Simulation summary

- P213 RhSi(100) on P63mc CdSe(11-20): r²SCAN+rVV10 with HSE06 band edges (remark: this method failed a lab check: a barrier's change between two metals on one substrate) electron Schottky barrier 0.21 eV, hole Schottky barrier 1.25 eV
- orthorhombic CuNY₂ [Cmcm, no. 63]: DFT (r2SCAN) electric field gradient V_zz at Cu -6.98 ×10²¹ V/m², Cu quadrupolar asymmetry parameter η_Q 0.87, Cu quadrupolar coupling constant C_Q (absolute value) 37.1 MHz, position of the highest-frequency peak in the copper NQR spectrum 20.8 MHz, electric field gradient V_zz at N -1.05 ×10²¹ V/m², N quadrupolar asymmetry parameter η_Q 0.20
- C6H4Br2ClN [P21/c]: r²SCAN+rVV10 E_form 0.0 eV per atom
- monoclinic AsP [P2₁/m, no. 11], free-standing 2D crystal, 1-layer-thick film: vdW-DF2 (remark: doubtful: it includes the strain energy of another functional's geometry) E_form 0.2 eV per atom
- tetragonal GaIr₂Zn [P4/mmm, no. 123]: DFT (r2SCAN) C11 370 GPa, C12 182 GPa, C13 180 GPa, C33 358 GPa, C44 118 GPa, C66 119 GPa
- zircon-type HfO₄Si, fluorine dopant on an oxygen site complexed with a hafnium vacancy (F(O)–V(Hf)): PBE0 (remark: the host may rearrange around F_O–v_Hf(+1)) binding energy of the complex ((F(O)-V(Hf))¹⁺ formed from F(O)¹⁺ + V(Hf)⁰, energy cost of separating the pair) 1.36 eV
- monoclinic Ba₂CCl₂N₂ [C2/m, no. 12]: HSE06+BSE lowest direct exciton binding energy 1.277 eV, spectral position of the lowest-energy bright exciton 4.638 eV, refractive index n at 589 nm with electron-hole interaction 1.901
- La3CuAu3 [Imm2]: DFT (r2SCAN) G-modulus 13.4 GPa, E-modulus 37.7 GPa, Poisson ratio 0.41, mass per unit volume 9.84 g/cm^3, bulk modulus of elasticity 68.1 GPa, universal elastic anisotropy index 1.0
- Bi₁₂Ge₀.₆₆₇Sn₀.₃₃₃O₂₀ [I23, no. 197], random solid solution: DFT (r2SCAN) volume per atom 16 A^3/atom
- cubic Pd₄Sn₁₂Sr [Im-3, no. 204]: DFT (r2SCAN) Sn quadrupolar asymmetry parameter η_Q 0.57
- orthorhombic Ca₃O₇Si₂ [Ima2, no. 46]: DFT (r2SCAN) (remark: signs depend on the cell's orientation) piezoelectric stress coefficient e15 -0.34 C m⁻², piezoelectric stress coefficient e24 -0.03 C m⁻², piezoelectric stress coefficient e31 -0.17 C m⁻², piezoelectric stress coefficient e32 0.08 C m⁻², piezoelectric stress coefficient e33 0.02 C m⁻²
- monoclinic Al₅InSc₆ [C2/m, no. 12], silicon dopant on an aluminum site (Si(Al)) (site 3 of 3), 1-in-10 replacement: DFT (r2SCAN) substitution energy E_sub 0.1 eV
- triclinic C₈H₇NdO₉ [P-1, no. 2]: r²SCAN+rVV10 G-modulus 21.7 GPa, E-modulus 55.0 GPa, Poisson ratio 0.27, mass per unit volume 2.74 g/cm^3, bulk modulus of elasticity 38.5 GPa, universal elastic anisotropy index 1.8
- HfTiTaPd [P4mm], (110) surface, 9.1 Å film: r²SCAN+SOC electron work function 4.2 eV
- tetragonal AuBi₂Ca [P4/nmm, no. 129]: r²SCAN+rVV10 real part of the relative permittivity at 633 nm -6.2, optical dielectric constant (imaginary part, 633 nm) 16
- cubic AuPSr₂ [Fm-3m, no. 225]: PET-MAD-S 1.6 (machine-learned potential) minimum optical phonon frequency ω_min at the Γ point (imaginary modes negative) 75.18 cm⁻¹, directionally averaged lattice thermal conductivity κ_L at room temperature 1.313 W/(m·K), Tr(κ_L)/3 at room temperature with zero isotopic mass variance 1.315 W/(m·K)